Calculated properties

r²SCAN+U run on CoMnAlO4 (space group P4122) finished: per-atom electron population of the occupied Co(3d) states = 7.2, occupied Co 3d band centre relative to the VBM = -2.64 eV, per-atom electron population of the occupied Mn(3d) states = 5.2, occupied Mn 3d band centre relative to the VBM = -2.15 eV, per-atom electron population of the occupied Al(3p) states = 0.6, occupied Al 3p band centre relative to the VBM = -5.18 eV
r²SCAN+rVV10 run on Bi6TeO12 (space group R-3) finished: cell volume per atom = 15 Å^3/atom
r²SCAN run on U2Co3Si5 (space group Ibam) finished: theoretical VBM–CBM gap = 0.0 eV [measured: band gap = 0 eV (a metal, no gap)]
r²SCAN run on Sr3Ag2Si4 (space group C2/m) finished: plasma frequency = 3.04 eV, rms band velocity at the Fermi level = 4.48 ×10⁵ m/s, ρ·λ = 27.0 ×10⁻¹⁶ Ω m², ωp,min = 1.66 eV, largest intraband plasma frequency = 4.22 eV, resistivity × MFP along the best axis = 15.5 ×10⁻¹⁶ Ω m²
HSE06+BSE run on SiC2N4 (space group Pn-3m), (001) in-plane biaxial strain of +1% finished: lowest direct exciton binding energy = 2.049 eV, first bright exciton energy EX = 4.233 eV, n_BSE(589 nm) = 1.736
r²SCAN run on TaW2Mo5 (space group I4/mmm) finished: real part of the dielectric function at 633 nm = -0.82, imaginary relative permittivity (2nk) at 633 nm = 27
r²SCAN run on Ba3YRu2O9 (space group P-3m1) finished: shortest Ru–O distance = 1.93 Å, shortest Y–O distance = 2.21 Å, shortest Ba–O distance = 2.86 Å
r²SCAN+U run on K3NaPu2O6 (space group C2/c) finished: E_f = -2.6 eV atom⁻¹
HSE run on Cd4SSe2Te (space group Amm2) finished: theoretical Eg (direct) = 1.087 eV
r²SCAN run on MnAu3Zn (space group P21/m) finished: cell volume per atom = 16 Å^3/atom
r²SCAN run on Ca2AgIn (space group P4/mmm) (remark: doubtful: the k-mesh, or the interpolation on it, may be too coarse) finished: lattice constant a = 3.686 Å, lattice parameter c = 7.872 Å
PBEsol+D3(BJ) run on RbMgAs (space group P4/nmm) finished: cell volume per atom = 27 Å^3/atom
PET-OMat-S (machine-learned potential) run on Lu6TeSSe (space group Cm) finished: E_f = -0.9 eV atom⁻¹
r²SCAN run on LaAg8Se6 (space group R-3) finished: Se 4p-band center vs. EF (occupied states) = -2.20 eV
r²SCAN with HSE06 band edges run on CsPbAsO4 (space group P21/m), fluorine incorporated on the oxygen sublattice, site multiplicity 2, Wyckoff letter e, coordinates 0.91 0.25 0.69 finished: 0–0 transition energy for electron capture starting from charge state 0 = 2.73 eV, relaxation energy for electron capture in charge state 0 = 1.60 eV, mean phonon energy of the q → q − 1 electron-capture transition with q = 0 = 52 meV, HR factor S, lower limit (e⁻ capture, charge state 0) = 30.7, classical energy barrier to non-radiative electron capture by the defect in charge state 0 = 0.20 eV, vertical emission energy for radiative electron capture by the 0 state = 1.13 eV
r²SCAN+rVV10 run on Sr3O2(OH)2 (space group R-3m) finished: net spin moment = 0.0 μ_B/atom
r²SCAN+U run on Pb2MnPuO6 (space group C2/m) finished: electron effective mass = 6.20 m₀
r²SCAN + SOC run on Ba2AgP2 (space group C2/m) finished: SOC-induced valence-band spin splitting = 0.00 meV, valence-band spin-splitting strength αv = 0.00 eV Å, spin-splitting energy ΔE (CB) = 0.00 meV, spin-splitting parameter α of the conduction band = 0.00 eV Å
r²SCAN + SOC run on Ga4Sb3As (space group I-42m), electrons (remark: The undoped crystal's own electrons and holes change the coefficient by 10 μV/K or more up to 10¹⁸ per cm³ at 600 K and up to 10¹⁹ at 900 K, and the second set's often at heavier doping and lower temperature too. Those values hang on the gap, and on giving electrons and holes the same relaxation time. r2SCAN usually makes a gap too narrow. HSE06 gives these bands a gap of 0.73 eV) finished: thermopower at 900 K for a doping level of 1e+18 cm⁻³ = -201 μV K⁻¹, thermopower at 900 K for a doping level of 1e+19 cm⁻³ = -274 μV K⁻¹, thermopower at 900 K for a doping level of 1e+20 cm⁻³ = -152 μV K⁻¹
r²SCAN with HSE06 band edges run on BiZn2VO6 (space group P-1), lithium incorporated on the zinc sublattice, 2i site, fractional coordinates 0.28, 0.39, 0.67, growth regime where this defect forms most readily finished: formation energy with the Fermi level at midgap = 0.54 eV
r²SCAN+rVV10 run on CsHgI (space group P-3m1) finished: distance to the convex hull = 164 meV per atom, cohesive energy (E_coh) = 2.03 eV atom⁻¹, theoretical density = 5.35 g/cm3, E_form (SOC) = -1.004 eV atom⁻¹
PBEsol+SOC run on Gd2O3 (space group P63/mmc) finished: theoretical VBM–CBM gap = 2.1 eV [measured: Gd2O3 (Ia-3): band gap = 5.3 eV (approximate)]
r²SCAN run on Sr2YAu4Ga3 (space group P-4m2) finished: unscreened Drude plasma frequency ħω_p = 3.85 eV, smallest principal Drude plasma energy ħω_p = 2.93 eV, energy of the lowest plasmon mode = 11.70 eV, quasi-static Q_LSPR (−ε1/ε2) at 633 nm = 0.59, percentage of solar radiation absorbed by an opaque slab = 36 %, fraction of daylight transmitted by a 10-nm-thick film = 28 %
r²SCAN shifted to the HSE06 gap run on YPaGe2O8 (space group I-4m2) finished: direct absorption onset at α = 1 μm⁻¹ = 5.01 eV, theoretical excess of the optical onset over the energy gap = 0.00 eV, direct absorption onset at α = 10 μm⁻¹ = 5.10 eV, α_dir(589 nm) = 0.00 per μm, ideal solar conversion efficiency of a 0.5 micron thick PV cell without phonon-assisted absorption = 0.0 %
r²SCAN run on VSi2 on top of AlN (000-1) finished: interfacial energy γ = 2.61 J/m2
r²SCAN on a learned potential's paths run on SrRu2O6 (space group P-31m), strontium vacancy hopping, ion charge: 2, path: the easiest finished: Em = 2.14 eV
HSE run on Hf12Te3S (space group P1), (001) in-plane biaxial strain of +1.2% finished: theoretical VBM–CBM gap = 0.0 eV
r²SCAN run on Tl2Al2Sb2O7 (space group P-3m1) finished: electron density-of-states effective mass = 0.89 m₀, conduction band effective density of states Nc at 300 K = 2.1e+19 cm^-3, spacing of the two lowest CBs = 0.99 eV, hole effective mass = 8.1 m₀, density-of-states mass md* for holes = 21 m₀, hole effective density of states (Nv) at 300 K = 2.4e+21 cm^-3
r²SCAN run on Y3ZnGa3Sn2 (space group P-62m) finished: electric field gradient Vzz at Y = 2.47 ×10²¹ V/m², asymmetry parameter η of the Y EFG tensor = 0.44, electric field gradient Vzz at Zn = -1.75 ×10²¹ V/m², asymmetry parameter η of the Zn EFG tensor = 0.00, abs(CQ) for Zn = 5.16 MHz, maximum zinc nuclear quadrupole resonance (NQR) frequency = 1.55 MHz
HSE run on Mo2CSi (space group P63/mmc), on the lattice of Ti2CSi finished: lowest ω_opt(Γ) (< 0 if imaginary) = 58.84 1/cm
r²SCAN run on Zr2AgIn5 (space group Pbam) finished: reflectance at 450 nm = 57 %, reflectance at 550 nm = 59 %, reflectance at 633 nm = 56 %, reflectance at 650 nm = 55 %
r²SCAN run on PbTiO3 (space group Amm2) finished: theoretical Eg (direct) = 2.706 eV